Simulation summary

Q: What does r2SCAN give for Na2CuP (space group Pnma)?
A: The mass per unit volume is 2.65 g/cm3 and the E_coh per atom is 2.77 eV atom⁻¹.

Q: What does r²SCAN+rVV10 give for glassy Se0.75Sb0.25 (remark: a learned potential made the glass)?
A: The mass density ρm is 4.930 g/cm3, the ⟨CN⟩ is 2.39, the mean bond length ⟨d⟩ is 2.571 Å and the energy of formation ΔEf is -0.0689 eV atom⁻¹.

Task: estimate the r2SCAN result for Ag3TeS (space group P-1).
Answer: mass per unit volume 6.98 g/cm3, ΔE vs. competing phases 59 meV atom⁻¹, E_coh per atom 2.81 eV atom⁻¹ and total density of states (TDOS) at EF 0.25 per eV per atom

Q: What does r2SCAN give for V2AgAl (space group Pmma)?
A: The mass per unit volume is 6.52 g/cm3, the E_coh per atom is 4.14 eV atom⁻¹ and the total density of states (TDOS) at EF is 0.24 per eV per atom.

Task: estimate the r²SCAN+rVV10 result for glassy Si0.73Ca0.19Y0.08O1.77 (remark: a learned potential made the glass).
Answer: mass density ρm 2.707 g/cm3, modulus of elasticity 67.221 GPa, average cation CN 4.556, mean bond length ⟨d⟩ 1.886 Å and energy of formation ΔEf -3.119 eV atom⁻¹

Q: What does PBEsol give for Zn15PtO16 (space group Cm)?
A: The mass per unit volume is 6.26 g/cm3 and the ΔE vs. competing phases is 101 meV atom⁻¹.

Q: What does r²SCAN+rVV10 give for KLiSiB3 (space group R-3m)?
A: The mass per unit volume is 1.83 g/cm3, the ΔE vs. competing phases is 56 meV atom⁻¹ and the E_coh per atom is 4.53 eV atom⁻¹.

Q: What does r2SCAN give for La2OCl (space group R-3m)?
A: The mass per unit volume is 6.473 g/cm3, the average nearest-neighbour interatomic distance is 2.676 Å, the lattice parameter a is 3.726 Å, the unit-cell parameter c is 21.08 Å and the average distance from the O site to its 6 nearest neighbors is 2.559 Å.

Task: estimate the r2SCAN result for Na3Hg2 (space group P4_2/mnm).
Answer: mass per unit volume 5.77 g/cm3
As measured, it has a density of 5.66 g/cm³ (Na3Hg2 type, X-ray density from lattice parameters).

Task: estimate the r²SCAN+U result for CoGaO3 (space group R3c) (no spin).
Answer: mass per unit volume 6.48 g/cm3

Task: estimate the r²SCAN+rVV10 result for glassy S43Sb57 (remark: a learned potential made the glass).
Answer: dens. 4.78 g/cm3

Q: What does r²SCAN+rVV10 give for glassy Ge10Sb36Te54 (remark: a learned potential made the glass)?
A: The dens. is 5.78 g/cm3.